First-principles data

[HSE06 + SOC] Zr3WN6 (Cmc21), electrons: Seebeck coefficient at 600 K (doping 1e+18 per cm³) = -659 μV/K, Seebeck coefficient at 600 K (doping 1e+19 per cm³) = -462 μV/K, Seebeck coefficient at 600 K (doping 1e+20 per cm³) = -269 μV/K, Seebeck coefficient at 600 K (doping 1e+21 per cm³) = -109 μV/K
[DFT (r2SCAN)] Mn3B4 (Immm), (011) surface, ending in half a plane of Mn over Mn and B: surface energy = 2.8 J/m2
[hybrid DFT (HSE06)] BaLa4Mn5O15 (C2/m, monoclinic): calculated gap of one spin = 4.60 eV
[r2SCAN+rVV10] a-Al0.56Hf0.33Si0.11O0.688N0.688 (remark: a learned potential made the glass): mean Born charge (Al) = 2.80 e, mean Born charge (Hf) = 4.38 e, mean Born charge (N) = -2.65 e, mean Born charge (O) = -2.24 e, mean Born charge (Si) = 3.20 e